compound	symmetry	functional	result
Sc₃Rh₂Ag	P4/mmm	DFT-PBEsol	volume of the conventional unit cell (6 atoms) 103.5 Å³
Ta₂WBe₂	P4/mbm	DFT-r2SCAN	volume of the unit cell (10 atoms) 134.3 Å³